DFT results

Ge2 Mn1 [I4/mcm] / r2SCAN / maximum local spin magnetic moment μ_spin within a sphere 2.69 Bohr magnetons
Cu3 O6 V1 [Cmc21] / r2SCAN / maximum local spin magnetic moment μ_spin within a sphere 0.64 Bohr magnetons / energy difference E_non-AM − EAM between the most stable non-altermagnetic and altermagnetic orders -1.1 meV per magnetic atom
InVBr3 [Pnma] / r²SCAN+U+rVV10 / maximum local spin magnetic moment μ_spin within a sphere 2.57 Bohr magnetons / energy difference E_non-AM − EAM between the most stable non-altermagnetic and altermagnetic orders -2.5 meV per magnetic atom
B2 Gd2 N2 Ni1 Rh1 [P-4m2] / r2SCAN / maximum local spin magnetic moment μ_spin within a sphere 6.89 Bohr magnetons / energy difference E_non-AM − EAM between the most stable non-altermagnetic and altermagnetic orders -3.0 meV per magnetic atom
Cr1 O6 Os1 Sr1 [P312] / r2SCAN / maximum local spin magnetic moment μ_spin within a sphere 2.03 Bohr magnetons
FeSe2F2 [Cmmm] / r²SCAN+rVV10 / maximum local spin magnetic moment μ_spin within a sphere 3.46 Bohr magnetons / average spin splitting within 1 eV below the valence band maximum 0.041 eV / mean spin splitting ⟨ΔEs⟩ of the empty bands (lowest 1 eV) 0.018 eV / maximal spin polarization P of the charge current 6 % / energy difference E_non-AM − EAM between the most stable non-altermagnetic and altermagnetic orders 6.6 meV per magnetic atom
Au2 Fe1 O6 Sc1 [C2/c] / r²SCAN+U / maximum local spin magnetic moment μ_spin within a sphere 3.90 Bohr magnetons
B1 F5 Mn1 [C2/c] / r²SCAN+U / maximum local spin magnetic moment μ_spin within a sphere 4.12 Bohr magnetons / average spin splitting within 1 eV below the valence band maximum 0.024 eV / mean spin splitting ⟨ΔEs⟩ of the empty bands (lowest 1 eV) 0.006 eV / energy difference E_non-AM − EAM between the most stable non-altermagnetic and altermagnetic orders 0.0 meV per magnetic atom
As1 Te3 V3 [P63/m] / r2SCAN / maximum local spin magnetic moment μ_spin within a sphere 1.66 Bohr magnetons
Cr1 Mg5 Rh6 [Immm] / r2SCAN / maximum local spin magnetic moment μ_spin within a sphere 2.61 Bohr magnetons
Al1 F6 Fr1 Mn1 [Imma] / r²SCAN+U / maximum local spin magnetic moment μ_spin within a sphere 4.23 Bohr magnetons / average spin splitting within 1 eV below the valence band maximum 0.006 eV / mean spin splitting ⟨ΔEs⟩ of the empty bands (lowest 1 eV) 0.011 eV / energy difference E_non-AM − EAM between the most stable non-altermagnetic and altermagnetic orders 0.0 meV per magnetic atom
Mn1 O8 Sb1 Ti2 [Cmmm] / r²SCAN+U / maximum local spin magnetic moment μ_spin within a sphere 3.36 Bohr magnetons
CeCu2Zn3 [P6/mmm] / r2SCAN / maximum local spin magnetic moment μ_spin within a sphere 0.90 Bohr magnetons
Cs2Ag2PuTe4 [C2/m] / r²SCAN+rVV10 / maximum local spin magnetic moment μ_spin within a sphere 4.67 Bohr magnetons
Pa1 S4 Sr2 [Pbam] / r²SCAN+rVV10 / maximum local spin magnetic moment μ_spin within a sphere 0.92 Bohr magnetons
Sc8Ni2Zn [C2/m] / r2SCAN / maximum local spin magnetic moment μ_spin within a sphere 0.39 Bohr magnetons